SCAN+rVV10 run on AgFe4MnSe8 in F-43m, #216 (remark: not the ground state) finished: DOS within ~0.4 eV of E_F = 0.628 states/eV per atom, spin polarization around the Fermi energy = 17.30 %, maximum local spin moment = 4.227 Bohr magnetons
GFN1-xTB (tight binding) run on TiMoSi6C8 in R3m, #160, at a pressure of 15 GPa finished: DOS within ~0.4 eV of E_F = 0.361 states/eV per atom
HSEsol run on TiHfCN in Pmm2, #25, tin-on-titanium substitution (next to 2 C and 4 N), substitution level 1/8 finished: DOS within ~0.4 eV of E_F = 0.201 states/eV per atom
DFT-PBEsol run on Ti3Nb in Pmmn, #59 finished: DOS within ~0.4 eV of E_F = 1.344 states/eV per atom
DFT-HSE06 run on ordered LaIn1.5Al0.5 in Fmmm, #69 finished: DOS within ~0.4 eV of E_F = 0.427 states/eV per atom
DFT-PBEsol run on FeRh2In in Fm-3m, #225 finished: DOS within ~0.4 eV of E_F = 1.015 states/eV per atom, spin polarization around the Fermi energy = -75.81 %, maximum local spin moment = 3.209 Bohr magnetons, MAE (positive for easy axis) = 0.000 meV per atom, magnetocrystalline anisotropy energy density (positive for an easy axis) = 0.000 MJ/m³, orbital moment of the most magnetic element = 0.095 Bohr magnetons
DFT-HSE06 run on TaW3S8 in P-6m2, #187, lattice fixed to that of TaW3Se8 (remark: doubtful) finished: DOS within ~0.4 eV of E_F = 0.154 states/eV per atom
DFT-r2SCAN run on SrVCoP2 in I-4m2, #119, nickel-on-cobalt substitution, substitution level 1/5 finished: DOS within ~0.4 eV of E_F = 0.535 states/eV per atom, spin polarization around the Fermi energy = -0.82 %, total spin moment per cell = 10.35 Bohr magnetons, maximum local spin moment = 1.300 Bohr magnetons